Computed values

Compound	Space group	System	Functional	Computed band gap [eV]
Fe5V(PO4)6	P1, no. 1	-	HSE06 hybrid DFT	1.4
C4H9PO4Se	Pc, no. 7	external pressure of 4 GPa	GW (G₀W₀@HSE06)	7.0